MACE-MPA-0 (machine-learned potential) run on LiLu4AlTe8 (space group F-43m) finished: volume of the unit cell = 1856 Å³, number of formula units Z = 4